Simulation summary

Ti$_{2}$HfPb$_{3}$O$_{9}$ in Cmmm, No. 65 by DFT-r2SCAN → cell volume V 385.6 Å³, number of atoms in the cell 30
Se$_{2}$IBr in C2/c, No. 15 by r²SCAN+rVV10 → cell volume 579.0 Å³, number of formula units Z 4
AuVZr$_{2}$ in P4/mmm, No. 123 by DFT-PBEsol → unit-cell volume 73.36 Å³, number of formula units Z 1
AlI$_{2}$Br in Cmc2$_{1}$, No. 36 by r²SCAN+rVV10 → cell volume V 621.3 Å³, number of atoms in the cell 16
MnNi$_{3}$Cs$_{2}$F$_{12}$ in R$\bar{3}$m, No. 166 by PBE+U → conventional cell volume (hexagonal axes) 852.7 Å³, number of atoms in the cell 54
Zn2SSe in P-4m2 by DFT-PBE → unit cell volume 89.19 Å³, number of formula units Z 1, volume per atom 22.30 Å³
OsCr$_{2}$CsO$_{6}$ in P312, No. 149 by r²SCAN+U → unit cell volume 165.1 Å³, number of atoms in the cell 10, volume per atom 16.51 Å³
Ge in Ia-3 by Tersoff (force field) → unit-cell volume 335.7 Å³, number of atoms in the cell 16
NiRu$_{2}$Mo in P4/mmm, No. 123 by HSE12s → unit cell volume (Z = 1) 51.52 Å³
ZnHgBeTe$_{3}$ in Imm2, No. 44 by PET-OMat-S+D3(BJ) (machine-learned potential) → unit cell volume (Z = 2) 336.0 Å³
FeRhPdMn in I-4m2 by DFT-PBEsol → unit cell volume (Z = 2) 105.5 Å³
spinel Sc$_{2}$ZnO$_{4}$ by HSEsol → unit cell volume (Z = 8) 650.2 Å³
Ba$_{5}$O$_{9}$ in I4mm, No. 107 by DFT-r2SCAN → unit cell volume 491.1 Å³, number of atoms in the cell 28
NbTaN$_{2}$ in Fdd2, No. 43 by DFT-PBEsol → conventional cell volume 680.6 Å³, number of formula units Z 16, volume per atom 10.63 Å³
CdZn2STe2 in I-4m2 by Stillinger-Weber (force field) → conventional cell volume (Z = 2) 323.3 Å³
L12 Cu$_{3}$Pd in Pm$\bar{3}$m, No. 221 by rVV10 → cell volume V 52.48 Å³, number of formula units Z 1
Al$_{4}$Ga$_{2}$P$_{3}$As$_{3}$ in P3m1, No. 156 by DFT-PBEsol → unit cell volume 258.8 Å³, number of atoms in the cell 12
NbTiN$_{2}$ in P4/mmm, No. 123 by DFT-HSE06 → conventional cell volume 39.78 Å³, number of formula units Z 1
NiAuF5 in P4/mmm by r²SCAN+U → conventional cell volume 119.3 Å³, number of formula units Z 1, volume per atom 17.04 Å³
In2AlGaP3As in Amm2 by DFT (LDA) → volume of the unit cell (16 atoms) 365.6 Å³
SnSTe in P3m1, No. 156 by PBE+D3(BJ) → cell volume V 79.37 Å³, number of atoms in the cell 3, volume per atom 26.46 Å³
ZnLaTlSe$_{3}$ in Cmcm, No. 63 by r²SCAN+rVV10 → unit cell volume 688.6 Å³, number of atoms in the cell 24
MnNi7 in R-3m by PET-OMat-S (machine-learned potential) → volume of the unit cell (hexagonal axes, Z = 3) 265.0 Å³
GaHg$_{2}$AgTe$_{4}$ in I$\bar{4}$2m, No. 121 by DFT-r2SCAN → unit-cell volume 528.7 Å³, number of formula units Z 2